DFT results

- Ta₅W₄Mn [P4/mmm]: r2SCAN electrons per atom (filled shells, Ta 5d) 4.0, band centre from the Fermi level (filled shells, Ta 5d) -2.24 eV, electrons per atom (filled shells, W 5d) 5.0, band centre from the Fermi level (filled shells, W 5d) -2.10 eV, electrons per atom (filled shells, Mn 3d) 5.9, band centre from the Fermi level (filled shells, Mn 3d) -1.57 eV
- Nd₂Cu(SO₄)₂(TeO₃)₂ [P1̄], calculated at 600 K: r2SCAN lattice thermal conductivity within one 100 nm grain (c) 0.91 W/(m K)